Simulation summary

Rb7O2I3 (space group Cmmm) by DFT-HSE06 → calculated minimum direct energy gap 1.92 eV, calculated fundamental gap including spin–orbit effects 1.92 eV, calculated minimum direct band gap with spin-orbit coupling 1.92 eV
LiBa3IrO6 (space group C2/c) by DFT-HSE06 → calculated minimum direct energy gap 1.69 eV
BaHf2SnSe2S4 (space group Pmn2_1) by DFT-HSE06 → calculated minimum direct energy gap 1.50 eV
Tl3UGe2Se6 (space group C2/m) by DFT-HSE06 → calculated minimum direct energy gap 1.58 eV
SrZnOTe (space group P3m1) by DFT-r2SCAN → calculated minimum direct energy gap 2.39 eV
CaZnO2 (space group Pnma) by DFT-HSE06 → calculated minimum direct energy gap 3.79 eV
Ga4Al2O9 (space group P-3c1) by DFT-HSE06 → calculated minimum direct energy gap 5.70 eV, calculated fundamental gap including spin–orbit effects 5.56 eV
TlBeMnS3 (space group Cmcm) by DFT-HSE06 → calculated minimum direct energy gap 1.17 eV, calculated fundamental gap including spin–orbit effects 0.69 eV